Simulation summary

Crystal  Space group  System  Functional  Remark  Result
InZn2AgTe4  I-42m  point defect V_In  r²SCAN+rVV10 with HSE06 band edges  further charges may be stable  no. of unpaired e⁻ (charge +1) 0.00; no. of unpaired e⁻ (charge 0) 1; no. of unpaired e⁻ (charge -1) 2; no. of unpaired e⁻ (charge -2) 1; no. of unpaired e⁻ (charge -3) 0.00
Mn2La2Si2C  C2/m  -  DFT (r2SCAN)  -  maximum spin moment within an atomic sphere 2.44 Bohr magnetons
Zr2Pd4ZnAl  P-3m1  -  DFT (r2SCAN)  metallic, and in good metals electrons carry most of the heat  Wiedemann–Franz electronic thermal conductivity at room temperature 27 W/mK; B/G ratio 3.23; speed of sound (longitudinal) 5.07 km/s; transverse sound velocity 2.37 km/s; Debye sound velocity vD 2.67 km/s; Debye temp. 309 K; minimum phonon thermal conductivity 0.83 W/mK
Al3Pd4Hf  R-3m  -1% isotropic strain within the (0001) plane  DFT (r2SCAN)  -  density of electronic states g(E) within roughly 0.2 eV on either side of the Fermi level 0.460 states/eV per atom; strain-induced change in total energy 2.023 meV per atom; average in-plane stress (tensile positive) -2.134 GPa
Ir2TaScCa  I-4m2  -  DFT (r2SCAN)  -  V/N 20.9 Å3/atom
Tl3YAc2Te6  C2/m  -  r²SCAN+rVV10  -  mean Bader charge on thallium atoms 0.49 e; mean Bader charge on yttrium atoms 1.87 e; mean Bader charge on actinium atoms 1.89 e; mean Bader charge on tellurium atoms -1.19 e
CaSr2TeO6  P2_1/c  -  DFT (r2SCAN)  -  root mean square displacement (RMSD) of Te along the crystallographic a axis at 298 K 0.055 Å; u_rms(Te) along b at 298 K 0.055 Å; Te c-axis RMS displacement at 298 K 0.054 Å; root mean square displacement (RMSD) of O along the crystallographic a axis at 298 K 0.091 Å; u_rms(O) along b at 298 K 0.095 Å; O c-axis RMS displacement at 298 K 0.093 Å
AlNi4 (100) surface  Imma  7.6-Å-thick slab  DFT-PBEsol  -  surface energy σ 2.35 J/m2
PdRb2O2 (010) surface  Cmc2_1  16.8-Å-thick slab  hybrid DFT (HSE06)  -  conduction band minimum below the vacuum level 1.35 eV
Pnma TiSi(110) on I41/amd TiO2(101)  -  -  r²SCAN+rVV10  this method failed a lab check: work of separation  ideal work of separation (W_sep) 1.11 J/m2
Ta2Ti2Cu3O12  C2/m  -  r²SCAN+U  -  theoretical density 6.76 g cm⁻³; energy relative to competing phases 16 meV per atom
NiTl2F4  I4/mmm  -  r²SCAN+U  -  nearest-neighbour bond length d(Ni–F) 1.99 Å; nearest-neighbour bond length d(Tl–F) 2.86 Å
ZnInAsSe3  Pmn21  (111) surface  r²SCAN+rVV10  -  surface energy σ 0.37 J/m2
AlGaSc2N4  P3m1  -  DFT-PBEsol  -  lowest zone-center optical phonon frequency (negative if imaginary) 101.8 1/cm; ε∞ (isotropic average) 6.205; static refractive index n(0) averaged over directions 2.491; signed birefringence (nε − nω) 0.002
ErS2  P2_1/c  -  DFT (r2SCAN)  -  αe 0.869; electron polaron binding energy 27 meV; electron polaron mass 0.43 m0; hole Fröhlich parameter αh 1.12; hole polaron binding energy 35 meV; polaron-renormalised hole mass 0.54 m0
ordered Rb2.5Li0.5Sb  P6_3/mmc  -  r²SCAN+rVV10  -  energy above the ground-state hull 18 meV per atom; cohesive energy per atom 1.96 eV per atom; theoretical density 3.15 g cm⁻³; formation energy per atom including spin-orbit coupling -0.542 eV per atom